DFT results

| formula | space group | theory | result |
|---|---|---|---|
| Zr2Sn | I4/mcm | DFT (PBEsol) | volume of the unit cell 266.3 Å³; number of atoms in the cell 12; volume per atom 22.19 Å³ |
| tetragonal Co1 La1 Sn6 | P4/mmm | DFT (r2SCAN) | volume of the unit cell 210.4 Å³; number of atoms in the cell 8 |
| rhombohedral Ca2 La1 O6 Ta1 | R-3 | DFT (PBEsol) | volume of the unit cell (hexagonal axes, Z = 3) 427.3 Å³ |
| hexagonal Ag1 Cu6 In1 | P-6m2 | PET-OMAD-S (machine-learned potential) | volume of the unit cell (8 atoms) 105.5 Å³ |
| TiSi | Cmmm | DFT (PBE) | volume of the unit cell (4 atoms) 58.39 Å³ |
| PtSi | Fm-3m | DFT (PBEsol) | volume of the unit cell (Z = 4) 124.9 Å³ |
| cuprite-type silver oxide | - | vdW-DF-C09 | volume of the unit cell (6 atoms) 106.2 Å³ |
| trigonal Al2 B4 N3 P3 | P3m1 | rev-vdW-DF2 | volume of the unit cell 143.6 Å³; number of formula units Z 1 |
| Ti3Ta3Al2C4 | P3m1 | DFT (r2SCAN) | volume of the unit cell (Z = 1) 154.2 Å³; volume per atom 12.85 Å³ |
| orthorhombic Cu1 Na2 P1 | Cmcm | hybrid DFT (HSE06) | volume of the unit cell 316.2 Å³; number of formula units Z 4 |
| Au2InGe | Pmmn | DFT (r2SCAN) | volume of the unit cell 165.9 Å³; number of formula units Z 2 |
| Cd3Zn2S5 | I-4m2 | DFT (r2SCAN) | volume of the unit cell 458.7 Å³; number of formula units Z 2 |